First-principles data

formula	space group	case	expt.	method	remark	result
Mo6Co7	R-3m	-	-	v2-sregTM	-	net moment 0.28 μB per atom
CuHg2InS4	Pmn21, No. 31	-	-	DFT-r2SCAN	-	shear modulus 19.8 GPa; Young's modulus 53.9 GPa; Poisson ratio 0.36; density 6.24 g/cm³; hydrostatic bulk modulus 64.2 GPa; universal anisotropy index 0.30
VTe3	Cmcm, No. 63	external pressure of 0.5 GPa	-	PBEsol+DMFT	-	largest lasting moment of a d shell in the paramagnet 0.293 μB; largest instantaneous moment of a d shell 1.940 μB; mass enhancement of the quasiparticles 1.210
PtGeTe4	C2/m, No. 12	-	-	r2SCAN+rVV10	-	states at Fermi level with spin-orbit coupling 0.36 per eV per atom
Cd4SSeTe2	R3m, No. 160	-0.5% equibiaxial strain in (0001)	-	DFT-r2SCAN	-	lowest optical phonon at the zone centre (negative if imaginary) 23.52 cm⁻¹
TiVRhGa	F-43m, No. 216	-	-	DFT-r2SCAN	-	other spins edge below the valence band top 0.69 eV; other spins edge above the conduction band bottom 0.13 eV
LaGe on InP(110)	-	-	-	r2SCAN with HSE06 band edges	this method failed its lab check	electron barrier 0.19 eV; hole barrier 1.15 eV
CaGe(BO3)2	R-3, No. 148	(10-14) facet	-	DFT-r2SCAN	-	surface energy 0.81 J/m²
LiPuN2	I41/amd	-	-	DFT-r2SCAN	-	site moments (Pu) 2.99 μB; site moments (N) -0.23 μB
Ca3RhAg	Fmmm, No. 69	-	-	DFT-r2SCAN	-	resistivity times mean free path along worst axis 25.4 ×10⁻¹⁶ Ω m²
Fr2LiAcBr6	Fm-3m, No. 225	-	-	r2SCAN+rVV10	-	nearest neighbours (Li–Br) 2.70 Å; nearest neighbours (Ac–Br) 2.99 Å; nearest neighbours (Fr–Br) 4.03 Å
YbBr2	Pbca, No. 61	-	-	r2SCAN+rVV10	-	mean electron mass 0.29 electron masses
MnGaB	Cmmm, No. 65	-	-	DFT-r2SCAN	-	mean Bader charge (Mn) 0.62 e; mean Bader charge (Ga) 0.04 e; mean Bader charge (B) -0.66 e
Ag2InAlO4	P-3m1, No. 164	V_O center, Wyckoff 2d, x = 1/3, y = 2/3, z = 0.09	-	r2SCAN with HSE06 band edges	further charges may be stable	zero phonon line (electron capture at charge +1) 1.24 eV; relaxation energy (electron capture at charge +1) 0.42 eV; mean phonon energy (electron capture at charge +1) 39 meV; lower bound on the Huang Rhys factor (electron capture at charge +1) 11.0; classical barrier to nonradiative capture (electron capture at charge +1) 0.39 eV; emission peak if radiative (electron capture at charge +1) 0.82 eV
bcc Nb	-	-	Poisson's ratio 0.397 (bcc, 298 K), C11 245.6 GPa (single crystal, 300 K), C12 132 GPa (bcc)	optB88-vdW	-	isotropic Poisson's ratio 0.451; elastic constant C11 240 GPa; elastic constant C12 141 GPa; elastic constant C13 141 GPa
mixed-valence perovskite CsAuCl3	-	-	-	HSE06 + spin-orbit coupling	-	undoped carriers of each sign (600 K) 1.2e+16 per cm³; undoped carriers of each sign (900 K) 4.6e+17 per cm³
VZnAl2	P4/mmm, No. 123	-	-	DFT-r2SCAN	-	net moment 0.00 μB per atom
GeSi3	P-4m2	-0.75% biaxial strain in the (001) plane	-	WC	-	theoretical smallest direct gap 0.552 eV
LaZn3Ga	I4mm	-	-	DFT-r2SCAN	-	bulk modulus 78 GPa
m-HfO2	-	In_Hf–S_O complex	-	PBE0	a level of In_Hf–S_O may be missing	transition level above valence band (+3/+1) 2.21 eV; transition level above valence band (+1/-1) 2.56 eV
Heusler Ni2TiGa	Fm-3m, No. 225	-	-	DFT-r2SCAN	-	shear modulus 56 GPa; Young's modulus 152 GPa
NiPt2Au	P4mm, No. 99	-	-	DFT-r2SCAN	-	states at Fermi level with spin-orbit coupling 0.77 per eV per atom
Li2SrNpSe4	P2/m, No. 10	-	-	r2SCAN shifted to the HSE06 gap	-	refractive index at 589 nm (at 55° from c) 2.65; refractive index at 589 nm (along b) 2.88; refractive index at 589 nm (at 34° from a) 2.94
MgNiPd6	P4/mmm, No. 123	-	-	DFT-r2SCAN	-	mean Bader charge (Mg) 1.62 e; mean Bader charge (Ni) 0.39 e; mean Bader charge (Pd) -0.33 e